Computed values

Formula	Space group	Method	Remark	Result
rhombohedral SnHfZn2O6	R3, #146	SevenNet-0+D3(BJ) (machine-learned potential)	-	unit cell volume (hexagonal axes) 350.2 Å³; number of formula units Z 3
orthorhombic CaLiPO4	Cmcm, #63	r2SCAN	-	unit cell volume (28 atoms) 327.0 Å³
Li2MgGeSe3S	P1	r2SCAN	-	conventional cell volume 188.0 Å³; number of atoms in the cell 8; volume per atom 23.50 Å³
orthorhombic ordered BaTi0.5Zr0.5O3	Amm2, #38	rigid-ion Morse (force field)	doubtful	conventional cell volume 277.0 Å³; number of atoms in the cell 20